## tetragonal Mo₅As₄ (space group I4/m)
r2SCAN+rVV10 results
shear modulus: 93 GPa
elastic modulus: 235 GPa

## (112) tetragonal Ru₂Si₃ surface
DFT (r2SCAN) results
E_vac − E_VBM: 4.6 eV

## trigonal TaMo₃Se₇Te (space group P3m1), at 3 GPa
rVV10 results
frequency of the lowest Γ-point optical mode (negative values denote imaginary frequencies): 19.67 cm-1

## tetragonal Cd₂HfZn₃ (space group P4/mmm), on the lattice of Mg2HfZn3
PET-OMAD-S (machine-learned potential) results
frequency of the lowest Γ-point optical mode (negative values denote imaginary frequencies): 64.53 cm-1

## rhombohedral PtSn₃S₈ (space group R3̄m)
r2SCAN+rVV10 results
per-axis rms displacement of Pt atoms from equilibrium at 298 K: 0.081 Å
per-axis rms displacement of Sn atoms from equilibrium at 298 K: 0.098 Å
per-axis rms displacement of S atoms from equilibrium at 298 K: 0.097 Å

## Y4N2Se2S (space group C2/m), holes
r2SCAN with spin–orbit coupling results
Seebeck coefficient at 300 K and a carrier concentration of 1e+18 cm⁻³: 527 μV/K
Seebeck coefficient at 300 K and a carrier concentration of 1e+19 cm⁻³: 331 μV/K
Seebeck coefficient at 300 K and a carrier concentration of 1e+20 cm⁻³: 153 μV/K
Seebeck coefficient at 300 K and a carrier concentration of 1e+21 cm⁻³: 41 μV/K

## BiGa3(BO3)4 (space group R32), electrons
r2SCAN with spin–orbit coupling results
Seebeck coefficient at 900 K and a carrier concentration of 1e+18 cm⁻³: -792 μV/K
Seebeck coefficient at 900 K and a carrier concentration of 1e+19 cm⁻³: -593 μV/K
Seebeck coefficient at 900 K and a carrier concentration of 1e+20 cm⁻³: -395 μV/K
Seebeck coefficient at 900 K and a carrier concentration of 1e+21 cm⁻³: -193 μV/K

## triclinic GaH₄Br (space group P1)
r2SCAN+rVV10 results
average Ga Bader charge: 0.65 e
average H Bader charge: -0.01 e
average Br Bader charge: -0.62 e

## trigonal TlScPuBr₆ (space group P3̄1c)
r2SCAN+U results
distance to the convex hull: 38 meV/atom
mass density: 4.89 g/cm3

## RbK2GdV2O8 (space group P-3m1)
DFT (r2SCAN) results
spin splitting between the valence band edges: 0.00 eV
opposite-spin conduction band edge above the CBM: 0.12 eV

## orthorhombic SrNiSn₂ (space group Pnma), tin-119 Mössbauer spectra
DFT (r2SCAN) results
average isomer shift relative to CaSnO₃ or SnO₂: 1.98 mm/s

## Sc2RuAuC (space group P4/mmm)
DFT (r2SCAN) results
3d-projected electron count per Sc site in the occupied bands: 1.8
mean energy of the filled scandium 3d states measured from the Fermi level: -2.49 eV
4d-projected electron count per Ru site in the occupied bands: 7.1
mean energy of the filled ruthenium 4d states measured from the Fermi level: -2.60 eV
5d-projected electron count per Au site in the occupied bands: 9.6
mean energy of the filled gold 5d states measured from the Fermi level: -4.73 eV

## monoclinic Cs₂RbK₃H₆ (space group C2/m)
r2SCAN+rVV10 shifted to the HSE06 gap results
energy at which direct absorption first reaches 1 per micrometre: 3.71 eV
calculated blueshift of the absorption onset from the bandgap: 0.06 eV
energy at which direct absorption first reaches 10 per micrometre: 4.01 eV
optical absorption coefficient for vertical transitions at a wavelength of 589 nm: 0.00 per μm
photovoltaic efficiency limit of a 0.5 μm film from direct optical transitions: 0.5 %

## orthorhombic V₂Mn₃Al (space group Cmmm)
DFT (r2SCAN) results
compression modulus: 102 GPa

## tetragonal Ba₂RhInN (space group P4/mmm)
r2SCAN+rVV10 results
small-sphere absorption in water over the 400–700 nm range: 29 μm²/μm³
small-sphere absorption in water over the 700–1350 nm range: 7.5 μm²/μm³

## LaInS2 (space group R-3m)
DFT (PBEsol) results
compression modulus: 44 GPa

## orthorhombic VO (space group Pmmn)
r2SCAN+U results
compression modulus: 180 GPa

## rhombohedral In₃O (space group R3̄m)
DFT (r2SCAN) results
V/N: 22 Å³/atom

## F in an interstitial position at the interface of a C54-phase TiSi₂(010) film with Si(001), 1.35×10¹⁴ per cm²
DFT (r2SCAN) results
remark: another sort of site lies lower; an idealized interface; this method failed its lab check
n-type SBH modulation by the interfacial dopant, relative to the undoped contact: -0.08 eV

## monoclinic Li₂ZnSnSe₄ (space group Pc)
DFT (r2SCAN) results
E_form: -1.0 eV per atom

## Au4Sb (space group Imma)
DFT (r2SCAN) results
Au 5d partial density of states at the Fermi level per eV per Au atom: 0.076
Sb 5s partial density of states at the Fermi level per eV per Sb atom: 0.054
Sb 5p partial density of states at the Fermi level per eV per Sb atom: 0.46

## orthorhombic SrZnO₂ (space group Pnma), at 8 GPa
PET-MAD-S 1.6+D3(BJ) (machine-learned potential) results
frequency of the lowest Γ-point optical mode (negative values denote imaginary frequencies): 47.87 cm-1

## AgCuZnSiTe4 (space group I-4), Cr on Zn's site, in the growth that favours it most
r2SCAN+rVV10 with HSE06 band edges results
remark: further charges may be stable
defect formation energy E^f for a mid-gap Fermi level: 1.14 eV

## orthorhombic CsLaBeSe₃ (space group Cmcm)
r2SCAN+rVV10 results
distance to the convex hull: 65 meV/atom
atomization energy per atom: 4.48 eV per atom
mass density: 4.57 g/cm3

## triclinic C₁₄H₁₄N₄O₆ (space group P1̄), -1.2% uniaxial strain along [010]
RS-DDH results
calculated VBM–CBM gap: 5.2 eV

## monoclinic Mn₄CrTe₈ (space group C2/m)
r2SCAN+rVV10 results
bare plasma frequency ωpl: 2.75 eV
rms band velocity at the Fermi level: 4.64 ×10⁵ m/s
ρλ: 31.9 ×10⁻¹⁶ Ω m²
plasma frequency along the direction where it is lowest: 2.53 eV
Drude plasma energy (maximum over directions): 2.96 eV
ρλ product along the best axis: 28.2 ×10⁻¹⁶ Ω m²

## C8H15NO6 (space group P1)
r2SCAN+rVV10 results
2p-projected electron count per C site in the occupied bands: 2.6
centre of gravity of the occupied C 2p states with respect to the top of the valence band: -4.46 eV
1s-projected electron count per H site in the occupied bands: 0.7
centre of gravity of the occupied H 1s states with respect to the top of the valence band: -5.19 eV
2p-projected electron count per O site in the occupied bands: 4.7
centre of gravity of the occupied O 2p states with respect to the top of the valence band: -3.47 eV

## tetragonal La₂FeCo₃Si₄ (space group P4̄m2)
DFT (r2SCAN) results
largest sphere-integrated spin magnetisation: 1.96 μ_B

## monoclinic BiMgVO₅ (space group P2₁/c), Si dopant on a vanadium site (Si_{V})
r2SCAN with HSE06 band edges results
remark: further charges may be stable
(-1/0) CTL above the VBM: 1.19 eV
(-1/0) CTL below the CBM: 3.21 eV

## Ta5Au (space group P2/m)
EAM (force field) results
remark: doubtful: it relaxed to a cell whose proportions differ from the given one's by over 8%
V/N: 18 Å³/atom

## rhombohedral CaSnO₃ (space group R3̄), La dopant on a Ca site (La_{Ca})
r2SCAN with HSE06 band edges results
(0/+1) CTL above the VBM: 4.74 eV
(0/+1) CTL below the CBM: 0.05 eV

## Be3AlN3 (space group P63/mmc), (10-10) surface
DFT (r2SCAN) results
E_vac − E_VBM: 5.0 eV